Computed values

1. Mn3Pd12Pt (P4/mmm, no. 123): r2SCAN meta-GGA Mn 3d orbital occupancy per atom 5.4, occupied Mn 3d band centre relative to EF -2.86 eV, Pd 4d orbital occupancy per atom 9.3, occupied Pd 4d band centre relative to EF -2.68 eV, Pt 5d orbital occupancy per atom 9.0, occupied Pt 5d band centre relative to EF -2.71 eV
2. rock-salt GaN (Fm-3m), +2% uniaxial strain along [001], other dimensions held: r2SCAN meta-GGA nearest-neighbor distance averaged over all atoms 2.112 Å, minimum first-shell coordination distance d_min of N 2.112 Å, maximum first-shell N–neighbour separation r_max 2.155 Å
3. Ca2YSbO6 (R3, no. 146): r2SCAN shifted to the HSE06 gap refractive index for 589 nm light polarised normal to the c axis 1.89, refractive index nc at 589 nm 1.87
4. Cu(BF4)F (P4/n, no. 85): r2SCAN shifted to the HSE06 gap direct optical absorption onset E_onset at 1 μm⁻¹ 4.98 eV, theoretical onset–gap separation (E_onset − E_gap) 0.15 eV, α at 589 nm (direct transitions only) 0.00 per μm, ideal solar conversion efficiency of a 0.5 micron thick PV cell without phonon-assisted absorption 0.0 %
5. wurtzite ZnTe (P63mc, no. 186), Sb_{Te}: r2SCAN+rVV10 with HSE06 band edges transition level ε(-/0) measured from the VBM 0.15 eV, transition level ε(-/0) measured down from the CBM 2.19 eV
6. MgGaF5 (C2221), Er on Mg's site: r2SCAN with HSE06 band edges (remark: 4f levels left out) transition level ε(0/+) measured from the VBM 6.84 eV, transition level ε(0/+) measured down from the CBM 1.50 eV
7. Bi4Sb2S9 (C2/c, no. 15): r2SCAN + SOC Eg (r2SCAN+SOC) 1.21 eV
8. CaGd4O7 (P-1, no. 2): r2SCAN meta-GGA modulus of rigidity (G) 51.2 GPa, Young's modulus of elasticity 136 GPa, Poisson's ratio 0.33, calculated density 7.23 g/cm³, modulus of hydrostatic compression 130 GPa, universal anisotropic index 0.70
9. SrMg2CrN4 (Pmn21, no. 31): r2SCAN meta-GGA hull distance 43 meV per atom, crystal binding energy relative to isolated atoms 4.39 eV/atom, calculated density 3.72 g/cm³
10. Cr2MnRu (P4mm, no. 99): r2SCAN meta-GGA Js 0.67 T, DOS spin polarization at EF 70 %
11. AgClO4·H2O (Pbca, no. 61): r2SCAN+rVV10 mean atoms-in-molecules (AIM) basin volume for Ag 18.9 Å^3, mean atoms-in-molecules (AIM) basin volume for H 1.8 Å^3, mean atoms-in-molecules (AIM) basin volume for Cl 5.4 Å^3, mean atoms-in-molecules (AIM) basin volume for O 14.5 Å^3
12. V2CSi (Pmn21, no. 31): optB88-vdW density of electronic states g(E) within roughly 0.2 eV on either side of the Fermi level 0.527 states/eV per atom
13. Ca3Cu2Zn2As4 (P-3m1, no. 164), Mg_{Cu}, under the most favorable growth conditions for the defect: r2SCAN with HSE06 band edges formation energy for EF in the middle of the band gap 1.78 eV
14. Pd8SnSb2 (C2/m, no. 12): r2SCAN meta-GGA DOS(EF) 0.37 per eV per atom
15. Pt2NiSi4 (R-3m, no. 166), (11-20) surface plane, 7.5 Å thick film: HSE06 hybrid DFT work function φ 4.99 eV
16. PbZn4Se3Te2 (R3m, no. 160): HISS theoretical minimum vertical band gap 1.103 eV, harmonic mean of the directional hole effective masses 0.324 mₑ
17. C3H7NO2S (P21/c): r2SCAN+rVV10 zz component of the N electric-field-gradient tensor in its principal axis system 3.12 ×10²¹ V/m², asymmetry parameter of the electric field gradient at N 0.16, size of the N NMR quadrupolar coupling CQ 1.54 MHz, position of the highest-frequency peak in the nitrogen NQR spectrum 1.22 MHz, zz component of the S electric-field-gradient tensor in its principal axis system -25.4 ×10²¹ V/m², asymmetry parameter of the electric field gradient at S 0.61
18. Ac3InGa5O14 (P321, no. 150): r2SCAN meta-GGA O 2p partial density of states at the Fermi level per eV per O atom 0.70
19. Si2N2O(100)/CaPdF6(01-12) junction: r2SCAN+rVV10 shortest interfacial contact distance 1.68 Å
20. SrTiO3(110)/LiZnN(110) junction: r2SCAN+rVV10 ideal work of separation 1.32 J/m2, shortest interfacial contact distance 1.76 Å, interface dipole potential 0.454 eV
21. Ca2MgRh5Si2 (P4/mbm, no. 127): r2SCAN meta-GGA Ca 3d partial density of states at the Fermi level per eV per Ca atom 0.15, Rh 4d partial density of states at the Fermi level per eV per Rh atom 0.42, Si 3p partial density of states at the Fermi level per eV per Si atom 0.28
22. CdZn2SeTe2 (P3m1, no. 156): GGA-PBEsol softest optical mode frequency at q = 0 (negative if unstable) 29.20 1/cm, Tr(κL)/3 at 300 K 3.709 W/(m K), κL perpendicular to c at 300 K 3.883 W/(m K), lattice thermal conductivity (κxx + κyy + κzz)/3 at 300 K with one isotope per element 3.777 W/(m K)
23. MgZrNi2Sb2 (I-42d, no. 122): r2SCAN meta-GGA highest longitudinal piezoelectric constant e 0.15 C/m2, max. longitudinal piezo coefficient d 1.1 pC/N, maximum shear piezoelectric coefficient d 2.2 pC/N, magnitude of the piezoelectric charge constant under hydrostatic pressure 0.0 pC/N, maximum longitudinal piezoelectric voltage coefficient g33* 5.3 mV m/N, largest electromechanical coupling k_t² 0.1 %
24. Y4PSe3 (Cmmm): r2SCAN meta-GGA formation energy -2.05 eV/atom